Calculated properties

Crystal & Symmetry & Case & Method & Remark & Result \\
\hline
YbMnF5 & C2/c & - & r2SCAN+U & - & magnetization M 0.57 μB per atom \\
CoNb2O6 & Pbcn & - & r2SCAN+U & - & cobalt 3d occupation number per atom 7.1; centre of gravity of the occupied Co 3d states with respect to the top of the valence band -2.42 eV; niobium 4d occupation number per atom 2.5; centre of gravity of the occupied Nb 4d states with respect to the top of the valence band -4.35 eV; oxygen 2p occupation number per atom 4.9; centre of gravity of the occupied O 2p states with respect to the top of the valence band -3.19 eV \\
YIn3N4 & Pm-3m & - & DFT-LDA & - & ν_VRH 0.250; longitudinal wave speed cL in a polycrystal 6.446 km/s; aggregate shear-wave velocity VS 3.722 km/s; Debye temperature ΘD from the average sound velocity 526.2 K \\
cubic CdS (110)/bixbyite Dy2O3 (110) heterojunction & - & - & r2SCAN+rVV10 with HSE06 band edges & 4f levels left out & valence band offset ΔEv (positive if lower in Dy2O3) 1.01 eV; conduction band offset ΔEc (positive if lower in Dy2O3) -2.37 eV \\
La3CoIn & Pm-3m & - & r2SCAN meta-GGA & - & real permittivity ε′ at 633 nm -0.32; imaginary part of the relative permittivity at 633 nm 17 \\
Ba3In2(PO4)4 & P2_1/c & hole-type charge carriers & HSE06 + SOC & The holes are so heavy that they may hop rather than move in bands, which the calculation assumes & (PF/τ)_max (300 K) 4.6 ×10¹⁰ W/(m K² s); (PF/τ)_max (600 K) 4.9 ×10¹⁰ W/(m K² s); (PF/τ)_max (900 K) 5.1 ×10¹⁰ W/(m K² s) \\
Fe4Ir & I4/m & - & r2SCAN meta-GGA & - & unscreened intraband plasma energy 4.78 eV; lowest-energy plasmon 15.00 eV; −ε′/ε″ (633 nm) 0.10; solar absorptance of an opaque sample 39 %; fraction of daylight transmitted by a 10-nm-thick film 22 %; width of the hyperbolic frequency range 0.00 eV \\
CsNaSnF6 & Pbcn & - & r2SCAN meta-GGA & - & electron effective mass 0.68 m_0 \\
K3LaCe2S6 & C2/m & - & r2SCAN+rVV10 & - & distance between the nearest cerium and sulfur atoms 2.88 angstrom; distance between the nearest lanthanum and sulfur atoms 2.90 angstrom; distance between the nearest potassium and sulfur atoms 3.21 angstrom \\
CuMnPtO6 & C2/c & - & r2SCAN+U & - & density of states at the Fermi level with spin-orbit coupling 0.29 per eV per atom \\
ordered In0.5Al0.5As & P3m1 & ε_biax = -1% in the (11-20) plane & DD-RSH-CAM & - & computed min. direct gap 1.366 eV \\
Zr8Sn & I4/mmm & - & r2SCAN meta-GGA & - & incompressibility 98 GPa \\